Simulation summary

Compound, Space group, Method, Number of interstitial electrons per formula unit
Ba6 Ir1 Pt2, R-3, r²SCAN, 0.09